Simulation summary

r²SCAN run on Tl₂Ba₂₁F₄₈ [Cmmm] finished: conventional cell volume (142 atoms) = 2770 Å³, volume per atom = 19.51 Å³
r²SCAN run on Cs₂Cd₃ZnF₁₂ [R3̄m] finished: unit-cell volume (hexagonal axes) = 981.7 Å³, number of atoms in the cell = 54, volume per atom = 18.18 Å³
GGA-PBEsol run on titanium monosilicide (TiSi) [Cmmm] finished: unit cell volume = 56.60 Å³, number of atoms in the cell = 4
r2SCAN+rVV10 run on CdTl2SnPo4 [I-42m] finished: cell volume = 548.8 Å³, number of formula units Z = 2
GGA-PBE run on Ge₃Si₂ [R3m] finished: cell volume V (hexagonal axes) = 669.3 Å³, number of formula units Z = 6
GGA-PBE run on Mn₂FeF₆ [C2/m] finished: cell volume V (Z = 2) = 232.4 Å³
GGA-PBE run on PdNiSi₂ [Pmn2₁] finished: conventional cell volume (Z = 2) = 109.8 Å³
r²SCAN run on ScMgGe [P-62m] finished: conventional cell volume (9 atoms) = 176.6 Å³
r²SCAN run on Li3SmY2Se6 [C2/m] finished: cell volume V = 565.2 Å³, number of formula units Z = 2, volume per atom = 23.55 Å³
HSE06 run on Tm₃Lu₅O₁₂ [R3̄] finished: unit cell volume (hexagonal axes) = 1684 Å³, number of atoms in the cell = 120
HSE06 run on HZO (HfZrO₄) [Pm] finished: unit cell volume (6 atoms) = 67.30 Å³, volume per atom = 11.22 Å³
r2SCAN+D3(BJ) run on C₆H₉N₅Pd [P1̄] finished: volume of the unit cell = 402.7 Å³, number of formula units Z = 2, volume per atom = 9.589 Å³
SevenNet-l3i5 (machine-learned potential) run on barium titanate (BaTiO₃) [C222₁] finished: cell volume = 829.5 Å³, number of atoms in the cell = 60, volume per atom = 13.82 Å³
r2SCAN+rVV10 run on CsNi2In9 [P6/mmm] finished: unit-cell volume = 288.7 Å³, number of formula units Z = 1
GGA-PBEsol run on TaSbO₅ [Cmcm] finished: cell volume V (28 atoms) = 516.6 Å³, volume per atom = 18.45 Å³
r²SCAN run on TiVC [P4/nmm] finished: volume of the unit cell (6 atoms) = 69.70 Å³, volume per atom = 11.62 Å³
GGA-PBEsol run on orthorhombic cadmium stannate finished: unit-cell volume (14 atoms) = 177.0 Å³
r²SCAN run on CsC [Pnma] finished: unit cell volume (Z = 8) = 504.3 Å³
r²SCAN run on Ti₃Sn [Pm3̄n] finished: cell volume V (8 atoms) = 146.3 Å³
HSE06 run on Ti₅Fe [P4/mmm] finished: cell volume V (6 atoms) = 94.09 Å³
GGA-PBEsol run on ScCuOSe [P4/nmm] finished: unit cell volume (Z = 2) = 115.1 Å³
r²SCAN run on Zn2CdHgS3Se [Pm] finished: volume of the unit cell (8 atoms) = 185.8 Å³
HSE12s run on Mg₂Er [Fd3̄m] (remark: doubtful) finished: conventional cell volume (Z = 8) = 621.9 Å³, volume per atom = 25.91 Å³
LDA run on Sc₂InN₃ [P3̄m1] finished: volume of the conventional unit cell = 67.58 Å³, number of atoms in the cell = 6